DFT results

| crystal | space group | theory | remark | result |
|---|---|---|---|---|
| Cd₃ZnSe₄ | R3m | DFT-LDA | - | cell volume (hexagonal axes) 625.2 Å³; number of formula units Z 3 |
| Mg₃Sn(CO₃)₄ | R32 | r2SCAN meta-GGA | - | cell volume V (hexagonal axes, Z = 3) 626.4 Å³; volume per atom 10.44 Å³ |
| TiCoCu | Cmcm | DFT (PBEsol) | - | unit cell volume (Z = 4) 146.6 Å³ |
| Nb5Cu | Cmmm | HISS | - | volume of the conventional unit cell (Z = 2) 202.8 Å³; volume per atom 16.90 Å³ |
| manganese monoselenide (MnSe) | P6₃/mmc | MS2 | not the ground state; doubtful | cell volume V 80.26 Å³; number of formula units Z 2 |
| KBaYWO₆ | F4̄3m | r2SCAN meta-GGA | - | conventional cell volume 579.6 Å³; number of atoms in the cell 40; volume per atom 14.49 Å³ |
| ScSbSeTe₂ | R3m | DFT-LDA | - | volume of the conventional unit cell (hexagonal axes) 411.0 Å³; number of formula units Z 3 |
| Pb₃Hg₄Se₂Te₅ | R3m | r2SCAN meta-GGA | - | cell volume V (hexagonal axes, Z = 3) 1615 Å³ |